Calculated properties

| crystal | symmetry | functional | stiffness matrix element C$_{11}$ [GPa] | stiffness matrix element C$_{12}$ [GPa] | stiffness matrix element C$_{13}$ [GPa] | stiffness matrix element C$_{33}$ [GPa] | stiffness matrix element C$_{44}$ [GPa] | stiffness matrix element C$_{66}$ [GPa] |
|---|---|---|---|---|---|---|---|---|
| TiRh5In4 | P4/mmm | r²SCAN | 243 | 129 | 165 | 186 | 85.1 | 78.9 |
| Bi$_3$ZnPd$_{12}$ | P4/mmm | r²SCAN | 197 | 122 | 126 | 186 | 57.3 | 46.3 |